Calculated properties

- La$_2$MnO$_4$ (space group I4/mmm): r2SCAN E$_{form}$ -3.09 eV per atom
- FePt$_2$Cu$_3$ (space group Fddd): r2SCAN E$_{form}$ -0.17 eV per atom